When HfBaN2 (I-42d, #122) is calculated with r²SCAN, the cell volume is 306.3 Å³, the number of atoms in the cell is 16 and the volume per atom is 19.14 Å³. We ran r²SCAN on PdSn (Cmcm) and found that its cell volume is 152.1 Å³ and its number of atoms in the cell is 8. We ran GGA-PBEsol on W2ZnLa2Ba2O12 (R-3, #148) and found that its cell volume (hexagonal axes, 57 atoms) is 758.6 Å³. When AlSc4CuTe8 (P-42m, #111) is calculated with r2SCAN+rVV10+SOC, the cell volume is 481.6 Å³ and the number of atoms in the cell is 14. We ran PET-OMat-S (machine-learned potential) on In4Ga4Sr3Ba (Pm, #6) and found that its cell volume is 339.1 Å³ and its number of formula units Z is 1. When AgCuNi2Y4Mg2 (Amm2, #38) is calculated with PET-OMat-S (machine-learned potential), the cell volume is 434.3 Å³ and the number of atoms in the cell is 20. When Zn3Zr2Sc (P4/mmm, #123) is calculated with GGA-PBEsol, the cell volume (Z = 1) is 107.0 Å³. When InB6N7 (Fmm2) is calculated with SevenNet-0+D3(BJ) (machine-learned potential), the cell volume (Z = 4) is 570.8 Å³. We ran HSE on SnAgZr (I4mm, #107) and found that its cell volume is 126.0 Å³ and its number of formula units Z is 2. When SnPbSe2 (R-3m, #166) is calculated with PET-OMat-S (machine-learned potential), the cell volume (hexagonal axes, Z = 3) is 346.8 Å³. When FeAsP (P2/m) is calculated with GGA-PBEsol, the cell volume (6 atoms) is 81.10 Å³. When ruthenarsenite (ruthenium arsenide) is calculated with HSE, the cell volume is 119.3 Å³ and the number of formula units Z is 4.